Simulation summary

## Pb5S3Se2SnTe [Cm]
r²SCAN results
unit cell volume (Z = 2): 692.4 Å³
volume per atom: 28.85 Å³

## CrNb6 [C2/m]
PET-MAD-S 1.6 (machine-learned potential) results
volume of the conventional unit cell: 241.1 Å³
number of atoms in the cell: 14
volume per atom: 17.22 Å³